First-principles data

Q: What does full matrix elements in PBEsol, on HSE06's bands give for Zn3BeTe4 (P-43m)?
A: The mobility of holes computed using the full matrix elements is 150 cm2/V·s.

Q: What does full matrix elements in PBEsol, on HSE06's bands give for MgS (F-43m)?
A: The mobility of holes computed using the full matrix elements is 8 cm2/V·s.

Task: estimate the full matrix elements in PBEsol, on HSE06's bands result for GaAlTeSe (P6_3mc) (carriers: holes).
Answer: mobility of holes computed using the full matrix elements 110 cm2/V·s